Computed values

AM05 run on palmierite-type Ba₃V₂O₈ finished: cell volume (hexagonal axes) = 612.7 Å³, number of atoms in the cell = 39
DFT (r2SCAN) run on Mn₄Co₈Sn₃Si (space group R3̄m) finished: cell volume V (hexagonal axes) = 604.4 Å³, number of atoms in the cell = 48
DFT (PBE) run on HfSiO4 (space group F-43m) finished: volume of the conventional unit cell (Z = 4) = 560.5 Å³
hybrid DFT (HSE06) run on Li₂CrI₄ (space group C2/m) finished: cell volume V (Z = 2) = 431.5 Å³, volume per atom = 30.82 Å³